| Formula | Space group | Functional | net magnetic moment μ [μ_B/atom] |
|---|---|---|---|
| Ca$_{6}$NiAl$_{2}$ intermetallic | Immm, #71 | r²SCAN | 0.04 |